First-principles data

We ran PET-OMat-S (machine-learned potential) on hexagonal Ti₂AlN in P6₃/mmc, No. 194 and found that its conventional cell volume is 106.1 Å³, its number of formula units Z is 2 and its volume per atom is 13.26 Å³.
We ran SevenNet-l3i5 (machine-learned potential) on trigonal lanthanum scandium oxide in P3m1, No. 156 and found that its conventional cell volume is 71.22 Å³ and its number of formula units Z is 1.
We ran DFT-PBE on AlB2-type yttrium diboride and found that its conventional cell volume is 36.30 Å³ and its number of formula units Z is 1.
We ran PET-OMat-S (machine-learned potential) on tetragonal PbHg₄S₅ in I4̄m2, No. 119 and found that its conventional cell volume (Z = 2) is 573.9 Å³.
We ran DFT-r2SCAN on monoclinic Ag₅Sn in C2, No. 5 and found that its conventional cell volume is 218.9 Å³, its number of formula units Z is 2 and its volume per atom is 18.24 Å³.
When GeSi2 in P3m1 is calculated with PET-OMat-S (machine-learned potential), the conventional cell volume is 257.0 Å³ and the number of formula units Z is 4.
We ran r²SCAN+rVV10 on InVO4 in Pnma and found that its conventional cell volume (24 atoms) is 325.0 Å³.
When monoclinic Ba₄Ag₂O in P2₁/m, No. 11 is calculated with SevenNet-0 (machine-learned potential), the conventional cell volume is 604.2 Å³ and the number of formula units Z is 2.